Formula  Symmetry  Theory  Result
W-Nb compound W4Nb3  C2/m  MACE-MPA-0 (machine-learned potential)  cell volume (14 atoms) 236.4 Å³
titanium carbide (Ti3C)  P-3m1  r2SCAN  cell volume 458.2 Å³; number of atoms in the cell 32; volume per atom 14.32 Å³
iron rhodium sulfide (FeRhS4)  P2_1/c  PBEsol  cell volume 164.8 Å³; number of formula units Z 2
La-Pd compound LaPd2  Cmcm  r2SCAN  cell volume 254.5 Å³; number of atoms in the cell 12; volume per atom 21.21 Å³
Co2GaAl  Fm-3m  r2SCAN  cell volume 184.2 Å³; number of formula units Z 4
calcium indium oxide (Ca7In2O10)  P-1  r2SCAN  cell volume (19 atoms) 264.9 Å³
barium cobalt gallium nitride (BaCoGaN2)  R-3m  r2SCAN  cell volume (hexagonal axes, Z = 6) 545.4 Å³
palladium tin selenide (PdSnSe4)  C2/m  rev-vdW-DF2  cell volume 287.5 Å³; number of formula units Z 2
Nb-Mo-Sn compound Nb5MoSn2  P-4m2  PET-OMAD-S (machine-learned potential)  cell volume (Z = 1) 142.6 Å³; volume per atom 17.82 Å³
cubic antiperovskite SnBa3O  -  r2SCAN  cell volume (5 atoms) 163.6 Å³; volume per atom 32.72 Å³
cesium silver telluride (CsAgTe)  R-3  r2SCAN+rVV10  cell volume (hexagonal axes) 2142 Å³; number of formula units Z 18; volume per atom 39.66 Å³
CdHg2Te3  Imm2  LDA  cell volume 405.7 Å³; number of atoms in the cell 12; volume per atom 33.81 Å³